Calculated properties

Task: estimate the DFT (r2SCAN) result for YCrOTe$_{2}$ [C2/m] (T/K = 600).
Answer: median free path (heat carriers) 9.2 nm, median speed (heat carriers) 2.0 km/s and median lifetime (heat carriers) 4.7 ps

Task: estimate the r2SCAN+U+rVV10 result for MoO(PO$_{4}$) [P4/n] (T/K = 600).
Answer: median free path (heat carriers) 19 nm, median speed (heat carriers) 3.2 km/s and median lifetime (heat carriers) 5.8 ps

Q: What does DFT (r2SCAN) give for lithium metagermanate (Li$_{2}$GeO$_{3}$) [Cmc2$_{1}$] (T/K = 300)?
A: The median free path (heat carriers) is 50 nm, the median speed (heat carriers) is 3.3 km/s and the median lifetime (heat carriers) is 15 ps.

Q: What does DFT (r2SCAN) give for KNaGdNbO$_{5}$ [P4/nmm] (T/K = 300)?
A: The median free path (heat carriers) is 18 nm, the median speed (heat carriers) is 2.5 km/s and the median lifetime (heat carriers) is 6.8 ps.

Q: What does r2SCAN+U give for BiFeIn$_{2}$O$_{6}$ [R3] (T/K = 300)?
A: The median free path (heat carriers) is 62 nm, the median speed (heat carriers) is 2.6 km/s and the median lifetime (heat carriers) is 17 ps.

Q: What does DFT (r2SCAN) give for alpha-neodymium metaborate (T/K = 300)?
A: The median free path (heat carriers) is 17 nm, the median speed (heat carriers) is 3.5 km/s and the median lifetime (heat carriers) is 5.0 ps.

Task: estimate the r2SCAN+rVV10 result for KLaTe2 [R-3m] (at 300 K).
Answer: median free path (heat carriers) 23 nm, median speed (heat carriers) 1.4 km/s and median lifetime (heat carriers) 15 ps

Task: estimate the DFT (r2SCAN) result for YCoB2 [Pnma] (at 300 K).
Answer: median free path (heat carriers) 91 nm, median speed (heat carriers) 3.7 km/s and median lifetime (heat carriers) 26 ps

Q: What does r2SCAN+rVV10 give for Ca4P2Te [Fd-3m] (at 600 K)?
A: The median free path (heat carriers) is 9.1 nm, the median speed (heat carriers) is 2.3 km/s and the median lifetime (heat carriers) is 5.1 ps.

Task: estimate the DFT (r2SCAN) result for Ca$_{2}$YBiO$_{6}$ [R3] (T/K = 600).
Answer: median free path (heat carriers) 30 nm, median speed (heat carriers) 3.0 km/s and median lifetime (heat carriers) 9.0 ps

Task: estimate the DFT (r2SCAN) result for monoclinic copper(II) fluoride (T/K = 300).
Answer: median free path (heat carriers) 10 nm, median speed (heat carriers) 2.5 km/s and median lifetime (heat carriers) 3.9 ps

Task: estimate the r2SCAN+rVV10 result for BeBr2 [Ibam] (at 300 K).
Answer: median free path (heat carriers) 10 nm, median speed (heat carriers) 2.6 km/s and median lifetime (heat carriers) 4.8 ps

Q: What does DFT (r2SCAN) give for Sr$_{2}$AlRuO$_{6}$ [Fm-3m] (T/K = 600)?
A: The median free path (heat carriers) is 2.4 nm, the median speed (heat carriers) is 3.6 km/s and the median lifetime (heat carriers) is 0.79 ps.

Task: estimate the DFT (r2SCAN) result for CuCrSnS4 [Imma] (at 600 K).
Answer: median free path (heat carriers) 86 nm, median speed (heat carriers) 2.9 km/s and median lifetime (heat carriers) 23 ps

Task: estimate the r2SCAN+U result for Y$_{3}$VO$_{6}$ [R-3] (T/K = 600).
Answer: median free path (heat carriers) 10 nm, median speed (heat carriers) 3.2 km/s and median lifetime (heat carriers) 2.9 ps

Task: estimate the DFT (r2SCAN) result for sodium orthogermanate (Na$_{4}$GeO$_{4}$) [P-1] (T/K = 300).
Answer: median free path (heat carriers) 18 nm, median speed (heat carriers) 3.0 km/s and median lifetime (heat carriers) 5.6 ps

Q: What does DFT (r2SCAN) give for sigma-phase Nb$_{2}$Al (T/K = 300)?
A: The median free path (heat carriers) is 100 nm, the median speed (heat carriers) is 3.4 km/s and the median lifetime (heat carriers) is 30 ps.

Q: What does r2SCAN+rVV10 give for K$_{2}$CuNbS$_{4}$ [Fddd] (T/K = 300)?
A: The median free path (heat carriers) is 6.6 nm, the median speed (heat carriers) is 2.0 km/s and the median lifetime (heat carriers) is 3.0 ps.

Q: What does r2SCAN+rVV10 give for MoTeSe [R3m] (at 300 K)?
A: The median free path (heat carriers) is 110 nm, the median speed (heat carriers) is 2.5 km/s and the median lifetime (heat carriers) is 32 ps.

Task: estimate the r2SCAN+rVV10 result for Zn2Sn2Sb3P [C2] (at 300 K).
Answer: median free path (heat carriers) 180 nm, median speed (heat carriers) 2.0 km/s and median lifetime (heat carriers) 85 ps

Q: What does r2SCAN+rVV10 give for Sc$_{2}$CF$_{2}$ [R-3m] (T/K = 600)?
A: The median free path (heat carriers) is 16 nm, the median speed (heat carriers) is 4.5 km/s and the median lifetime (heat carriers) is 3.2 ps.

Q: What does DFT (r2SCAN) give for Nd$_{3}$TaO$_{7}$ [C222$_{1}$] (T/K = 600)?
A: The median free path (heat carriers) is 14 nm, the median speed (heat carriers) is 2.8 km/s and the median lifetime (heat carriers) is 5.3 ps.

Task: estimate the DFT (r2SCAN) result for yttrium heptatantalate (YTa$_{7}$O$_{19}$) [P-6c2] (T/K = 300).
Answer: median free path (heat carriers) 12 nm, median speed (heat carriers) 2.7 km/s and median lifetime (heat carriers) 4.3 ps

Q: What does DFT (r2SCAN) give for AgTiTeO$_{6}$ [C2/c] (T/K = 300)?
A: The median free path (heat carriers) is 40 nm, the median speed (heat carriers) is 2.5 km/s and the median lifetime (heat carriers) is 15 ps.